| crystal | space group | method | result |
|---|---|---|---|
| YPt2Al2 | I4/mmm | PBE | cell volume V (10 atoms) 187.7 Å³ |
| monoclinic Ca2N2F | C2/c, No. 15 | r²SCAN | cell volume V 295.2 Å³; number of formula units Z 4 |
| ScAlO3 perovskite | Pnma | revPBE+D3 | cell volume V (20 atoms) 186.2 Å³ |
| hexagonal NiPdSi | P-62m, No. 189 | PBEsol | cell volume V (9 atoms) 110.8 Å³ |